Within r2SCAN+rVV10, RbNaLiBr3 in C2/m is found to have an electron DOS effective mass of 0.39 mₑ, an effective density of states at the conduction band edge at 300 K of 6.1e+18 cm⁻³, a CB1–CB2 separation of 1.29 eV, an effective mass of holes of 14 mₑ, a density-of-states mass m_d* for holes of 19 mₑ and an effective valence band density of states (300 K) of 2e+21 cm⁻³.
Within DFT (r2SCAN), Ba3PdSn2O9 in P-3m1 is found to have an electron DOS effective mass of 1.1 mₑ, an effective density of states at the conduction band edge at 300 K of 2.8e+19 cm⁻³, a CB1–CB2 separation of 1.35 eV, an effective mass of holes of 5.4 mₑ, a density-of-states mass m_d* for holes of 13 mₑ and an effective valence band density of states (300 K) of 1.1e+21 cm⁻³.
AcMgAgP2 in P3m1 was studied in DFT (r2SCAN), where its electron DOS effective mass equals 1.6 mₑ, its effective density of states at the conduction band edge at 300 K equals 5.2e+19 cm⁻³, its CB1–CB2 separation equals 1.34 eV, its effective mass of holes equals 0.48 mₑ, its density-of-states mass m_d* for holes equals 0.93 mₑ and its effective valence band density of states (300 K) equals 2.2e+19 cm⁻³.
RbLiZnSe2 in I-4m2 was studied in DFT (r2SCAN), where its electron DOS effective mass equals 0.22 mₑ, its effective density of states at the conduction band edge at 300 K equals 2.7e+18 cm⁻³, its CB1–CB2 separation equals 1.40 eV, its effective mass of holes equals 1.5 mₑ, its density-of-states mass m_d* for holes equals 6.1 mₑ and its effective valence band density of states (300 K) equals 3.7e+20 cm⁻³.
Within DFT (r2SCAN), Li2Si3O7 in Pbcm is found to have an electron DOS effective mass of 0.55 mₑ, an effective density of states at the conduction band edge at 300 K of 1e+19 cm⁻³, a CB1–CB2 separation of 0.16 eV, an effective mass of holes of 6.6 mₑ, a density-of-states mass m_d* for holes of 15 mₑ and an effective valence band density of states (300 K) of 1.4e+21 cm⁻³.
MgZn3S4 in I-42m was studied in DFT (r2SCAN), where its electron DOS effective mass equals 0.22 mₑ, its effective density of states at the conduction band edge at 300 K equals 2.6e+18 cm⁻³, its CB1–CB2 separation equals 0.76 eV, its effective mass of holes equals 0.93 mₑ, its density-of-states mass m_d* for holes equals 2.7 mₑ and its effective valence band density of states (300 K) equals 1.1e+20 cm⁻³.
Within r2SCAN+U, MgCoBO4 in Pnma is found to have an electron DOS effective mass of 6.0 mₑ, an effective density of states at the conduction band edge at 300 K of 3.7e+20 cm⁻³, a CB1–CB2 separation of 0.00 eV, an effective mass of holes of 6.3 mₑ, a density-of-states mass m_d* for holes of 12 mₑ and an effective valence band density of states (300 K) of 1e+21 cm⁻³.
Within r2SCAN+rVV10, Na2BaSnS4 in I-42m is found to have an electron DOS effective mass of 0.42 mₑ, an effective density of states at the conduction band edge at 300 K of 6.8e+18 cm⁻³, a CB1–CB2 separation of 0.85 eV, an effective mass of holes of 1.5 mₑ, a density-of-states mass m_d* for holes of 1.6 mₑ and an effective valence band density of states (300 K) of 5.3e+19 cm⁻³.
C12H8Ca2O6 in P21/c was studied in r2SCAN+rVV10, where its electron DOS effective mass equals 11 mₑ, its effective density of states at the conduction band edge at 300 K equals 9.4e+20 cm⁻³, its CB1–CB2 separation equals 0.00 eV, its effective mass of holes equals 5.1 mₑ, its density-of-states mass m_d* for holes equals 7.4 mₑ and its effective valence band density of states (300 K) equals 5.1e+20 cm⁻³.
RbK2Zn2F7 in I4/mmm was studied in DFT (r2SCAN), where its electron DOS effective mass equals 0.51 mₑ, its effective density of states at the conduction band edge at 300 K equals 9.2e+18 cm⁻³, its CB1–CB2 separation equals 1.50 eV, its effective mass of holes equals 1.6 mₑ, its density-of-states mass m_d* for holes equals 4.3 mₑ and its effective valence band density of states (300 K) equals 2.2e+20 cm⁻³.
C5H12ClN in P21/c was studied in r2SCAN+rVV10, where its electron DOS effective mass equals 9.0 mₑ, its effective density of states at the conduction band edge at 300 K equals 6.8e+20 cm⁻³, its CB1–CB2 separation equals 0.00 eV, its effective mass of holes equals 8.9 mₑ, its density-of-states mass m_d* for holes equals 15 mₑ and its effective valence band density of states (300 K) equals 1.4e+21 cm⁻³.
Within DFT (r2SCAN), NaBaFeH6 in F-43m is found to have an electron DOS effective mass of 1.3 mₑ, an effective density of states at the conduction band edge at 300 K of 3.8e+19 cm⁻³, an energy distance to the next-lowest conduction band with the same spin orientation of 1.52 eV, an energy of the opposite-spin conduction band minimum above the CBM of 0.67 eV, an effective mass of holes of 36 mₑ and a density-of-states mass m_d* for holes of 23 mₑ.
Within r2SCAN+rVV10, CsRb2InP2 in Ibam is found to have an electron DOS effective mass of 0.22 mₑ, an effective density of states at the conduction band edge at 300 K of 2.6e+18 cm⁻³, a CB1–CB2 separation of 1.20 eV, an effective mass of holes of 2.7 mₑ, a density-of-states mass m_d* for holes of 3.8 mₑ and an effective valence band density of states (300 K) of 1.9e+20 cm⁻³.
Within DFT (r2SCAN), BaPdO3 in R-3m is found to have an electron DOS effective mass of 5.1 mₑ, an effective density of states at the conduction band edge at 300 K of 2.9e+20 cm⁻³, a CB1–CB2 separation of 0.52 eV, an effective mass of holes of 2.8 mₑ, a density-of-states mass m_d* for holes of 4.5 mₑ and an effective valence band density of states (300 K) of 2.4e+20 cm⁻³.
Within r2SCAN+rVV10, HgGaAlTe4 in I-4 is found to have an electron DOS effective mass of 0.53 mₑ, an effective density of states at the conduction band edge at 300 K of 9.6e+18 cm⁻³, a CB1–CB2 separation of 0.14 eV, an effective mass of holes of 0.61 mₑ, a density-of-states mass m_d* for holes of 1.3 mₑ and an effective valence band density of states (300 K) of 3.8e+19 cm⁻³.
CuRh2O6 in Pmn21 was studied in DFT (r2SCAN), where its electron DOS effective mass equals 6.7 mₑ, its effective density of states at the conduction band edge at 300 K equals 4.4e+20 cm⁻³, its energy distance to the next-lowest conduction band with the same spin orientation equals 0.00 eV, its effective mass of holes equals 4.5 mₑ, its density-of-states mass m_d* for holes equals 8.4 mₑ and its effective valence band density of states (300 K) equals 6.1e+20 cm⁻³.